At the r²SCAN level, trigonal Ca2RuZn6 (P-3m1, trigonal) shows a ⟨V_Bader⟩(Ca) of 13.6 Å^3, a ⟨V_Bader⟩(Ru) of 24.1 Å^3 and a ⟨V_Bader⟩(Zn) of 18.3 Å^3.
At the r2SCAN+rVV10 and r2SCAN level, monoclinic ordered MgTe0.5Se0.5 (Cm, monoclinic) (remark: signs depend on the cell's orientation) shows an e11 of 0.22 C m⁻², an e12 of -0.08 C m⁻², an e13 of -0.11 C m⁻², an e15 of 0.08 C m⁻², an e24 of -0.17 C m⁻² and an e26 of -0.08 C m⁻².
At the HSE level, tetragonal RhPt2Sn (P4/mmm, tetragonal) shows a Θ_D (elastic) of 321.6 K.
At the r²SCAN level, YScIrCu (F-43m) shows a N(E_F) with SOC of 0.54 per eV per atom and a cohesive energy per atom with spin-orbit coupling (SOC) of 5.22 eV/atom.
According to r²SCAN, Pr2Tl (Pmmn) has a Fermi-level density of states of 0.59 per eV per atom.
According to SevenNet-l3i5 (machine-learned potential), cubic CrAu3 (Pm-3m, cubic) has a lowest ω_opt(Γ) (< 0 if imaginary) of 53.26 cm⁻¹.
At the r2SCAN with HSE06 band edges level, largely disordered Zr3Cu in contact with a-ZrO2, interfacial oxygen 4.5 nm⁻² (remark: a learned potential made the glass; doubtful) shows a p-type barrier height of 4.252 eV.
At the r²SCAN level, orthorhombic CuAuGa (Ama2, orthorhombic) shows an absolute value of the nuclear quadrupole coupling constant of gallium of 11.6 MHz and a highest Ga NQR frequency of 5.85 MHz.
At the r²SCAN level, Er(HSO4)3-II shows a stiffness matrix element C44 of 21.7 GPa, a stiffness matrix element C55 of 34.0 GPa, a stiffness matrix element C66 of 33.6 GPa, a stiffness matrix element C15 of -5.3 GPa, a stiffness matrix element C25 of -3.1 GPa and a stiffness matrix element C35 of -9.4 GPa.
According to r²SCAN, orthorhombic RbPd2F5 (Imma, orthorhombic) (absolute temperature 300 K) has a third-order force as a percentage of the second-order force for classical thermal displacements of 23, a four-phonon percentage of the total scattering rate of heat-carrying phonons of 30 and a Wigner coherence term as a percentage of total κ_L of 30.
At the r2SCAN+rVV10 level, orthorhombic FrZnAmTe3 (Cmcm, orthorhombic) shows a Fermi-level density of states of 0.41 per eV per atom.
According to r²SCAN, Y2PtAs2 (P63mc) has a reflectivity at 450 nm of 40 %, a reflectivity at 550 nm of 37 %, a reflectivity at 633 nm of 47 % and a reflectivity at 650 nm of 47 %.